tetragonal Be2MgSe4Zn in #111
functional: mBEEF
volume of the conventional unit cell (8 atoms): 165.7 Å³
volume per atom: 20.71 Å³

triclinic AgCa2O3 in #2
functional: HSE
volume of the conventional unit cell (12 atoms): 165.6 Å³
volume per atom: 13.80 Å³

tetragonal Al4Mo in #87
functional: GGA-PBEsol
cell volume (10 atoms): 150.8 Å³
volume per atom: 15.08 Å³

AuInS2 in P3m1
functional: PBE+D3(BJ)
unit cell volume: 98.56 Å³
number of formula units Z: 1
volume per atom: 24.64 Å³

monoclinic Br4LiNaSr in #8
functional: optB88-vdW
unit cell volume: 433.3 Å³
number of formula units Z: 2

rhombohedral Ga5N4Sb in #160
functional: rMS-RPBEl
cell volume V (hexagonal axes): 431.5 Å³
number of atoms in the cell: 30

wurtzite cuprous chloride
functional: PBE+D3(BJ)+U
unit cell volume (Z = 2): 76.80 Å³

monoclinic BiO2 (bismuth tetroxide) in #4
functional: r²SCAN
conventional cell volume (24 atoms): 354.0 Å³

La5Al in Cmmm
functional: r²SCAN
unit-cell volume (12 atoms): 395.3 Å³

cubic Be2RuTi in #225
functional: r²SCAN
cell volume V (Z = 4): 181.3 Å³

orthorhombic Ba4Cu3Zn in #25
functional: r²SCAN
volume of the unit cell (8 atoms): 285.0 Å³

half-Heusler HoNiSb
functional: LAK
conventional cell volume: 259.7 Å³
number of atoms in the cell: 12